DFT results

GW (G₀W₀@r2SCAN) run on orthorhombic SiSeS (space group Ima2, #46) finished: calculated bandgap energy = 4.2 eV
hybrid DFT (HSE06) run on monoclinic W17O47 (space group P2/m, #10) finished: calculated bandgap energy = 0.0 eV
hybrid DFT (HSE06) run on cubic Au3Ni4YO12 (space group Im-3, #204) finished: calculated bandgap energy = 0.0 eV
DFT (r2SCAN) run on tetragonal CuNi2Sc (space group P4/mmm, #123) finished: calculated bandgap energy = 0.0 eV
DFT (r2SCAN) run on rhombohedral MgSrS2O8 (space group R-3, #148) finished: calculated bandgap energy = 7.1 eV
hybrid DFT (HSE06) run on DyAuSn (space group P63mc) (remark: 4f levels left out) finished: calculated bandgap energy = 0.0 eV
hybrid DFT (HSE06) run on triclinic C35H24Cu2N2O14 (space group P-1, #2) finished: calculated bandgap energy = 4.0 eV
WC+SOC run on rhombohedral Al3ZnSc2 (space group R-3m, #166) finished: calculated bandgap energy = 0.0 eV
SCAN run on tetragonal AuK5O2Se (space group P4/mmm, #123) finished: calculated bandgap energy = 1.7 eV
PBEsol+DMFT run on trigonal NbHfS2Te2 (space group P3m1, #156) finished: calculated bandgap energy = 0.0 eV
hybrid DFT (HSE06) run on rhombohedral ScI3 (space group R-3, #148) finished: calculated bandgap energy = 3.0 eV
HSE06+D3(BJ) run on C4H9As7 (space group P21/m) (remark: doubtful) finished: calculated bandgap energy = 0.4 eV
DD-RSH-CAM run on C16H16N2S4 (space group P-1) finished: calculated bandgap energy = 4.3 eV
GW (G₀W₀@PBE) run on tetragonal SnHfO4 (space group P-4m2, #115) finished: calculated bandgap energy = 3.2 eV
DFT (PBEsol) run on rhombohedral SnGa6Pd8Ge (space group R3, #146), biaxially strained by +0.5% in the (0001) plane finished: calculated bandgap energy = 0.0 eV
DFT (r2SCAN) run on Co2Pt3Cu (space group P4/mmm) finished: calculated bandgap energy = 0.0 eV